Simulation summary

r2SCAN+rVV10 gives ThPSe (P4/nmm) a net moment of 0.00 μB/formula unit.
PBEsol predicts that Cu2Ni3Ir (P-3m1) (remark: doubtful; another spin order may be lower) has a net moment of 1.45 μB/formula unit.
PBE gives Ni7Co2Fe2Mn (Amm2) (remark: another spin order may be lower) a net moment of 16.21 μB/formula unit.
PBEsol predicts that CoMnLuSi2 (P4/nmm) has a net moment of 0.00 μB/formula unit.